Simulation summary

* ordered Mg0.2Zn0.8Au (#123): r²SCAN avg. Im ε_inter for λ from 800 to 2500 nm 23